Computed values

1. LaFe2Ir2As12 (space group C2/m): DFT (PBE) average distance between Fe and its 6 nearest neighbours 2.371 angstrom
2. orthorhombic CsBrF4 (space group No. 71): DFT (r2SCAN) D_calc 4.07 g cm⁻³, energy above the convex hull of competing phases -63 meV per atom, E_coh 2.67 eV atom⁻¹
3. hexagonal WS2 (space group No. 194), on the lattice of WSe2: HSE06@PBE calculated band gap E_g 1.09 eV; vs experimental value: unstrained WS2 (2H, P63/mmc): band gap 1.3 eV (bulk)
4. (1 1 0)-oriented tetragonal RbNbO3 surface (space group No. 99): r2SCAN+rVV10 specific surface energy 1.07 J/m^2
5. L12 NbZn3 (space group No. 221): DFT (PBEsol) electron-phonon resistivity at 300 K along the direction of highest conductivity 10.80 uOhm cm, ratio of the resistivity along the least conductive direction to that along the most conductive 1.00, ρ(300 K) for 8 nm × 8 nm wire 30.0 uOhm cm
6. FePa2O6 (space group Immm): r2SCAN+U D_calc 9.13 g cm⁻³
7. orthorhombic Mg3Hg2In (space group No. 51): DFT (PBEsol) formation enthalpy -0.23 eV atom⁻¹
8. tetragonal ordered Sc0.5Al0.5N (space group No. 115), -1.6% biaxial strain in the (001) plane: DFT (PBE) average volume per atom 12.4 Å³/atom